compound, space group, functional, remark, result
Ta4Cr3, P6/mmm, BEEF-vdW, -, cell volume 109.2 Å³; number of formula units Z 1; volume per atom 15.61 Å³
Fe2NbSb, Pmn21, r2SCAN+rVV10, -, unit cell volume 126.0 Å³; number of atoms in the cell 8; volume per atom 15.75 Å³
Ti5Ru4Zn, P4/mmm, r²SCAN, -, cell volume V 145.7 Å³; number of atoms in the cell 10
Sr5Rh16O32, P2/m, r²SCAN, -, cell volume V 737.2 Å³; number of atoms in the cell 53
Sr2PaVS6, P21/c, r²SCAN, -, conventional cell volume (20 atoms) 473.0 Å³; volume per atom 23.65 Å³
AuBiSe2, P3m1, BLYP, doubtful: it relaxed to a cell whose proportions differ from the given one's by over 8%, conventional cell volume 156.1 Å³; number of formula units Z 1
GdNi2Ga, Pna21, r²SCAN, -, volume of the conventional unit cell (Z = 4) 255.5 Å³
Ca3CuGa3Sn2, P-62m, r²SCAN, -, volume of the conventional unit cell (Z = 1) 203.9 Å³
Sr2ZrTiO6, Fm-3m, SevenNet-l3i5+D3(BJ) (machine-learned potential), -, volume of the conventional unit cell 528.8 Å³; number of formula units Z 4
CaO2, Pa-3, MACE-MPA-0 (machine-learned potential), -, unit cell volume (Z = 4) 160.5 Å³
RbInS2, I4/mcm, PET-OMAD-S (machine-learned potential), -, conventional cell volume (16 atoms) 426.8 Å³; volume per atom 26.68 Å³
CuCr2O7, C2/c, r2SCAN+U+rVV10, -, cell volume V 558.0 Å³; number of formula units Z 4
BiTe2, P-3m1, r²SCAN, -, unit cell volume (3 atoms) 101.8 Å³
AgSb2Te3Cl, P21/m, r2SCAN+rVV10, -, unit cell volume 405.0 Å³; number of atoms in the cell 14
SrCaRu2Si2, P4mm, vdW-DF3-opt2, -, cell volume V 126.1 Å³; number of formula units Z 1
WMoCr2C2, Pm, r²SCAN, -, conventional cell volume 66.68 Å³; number of formula units Z 1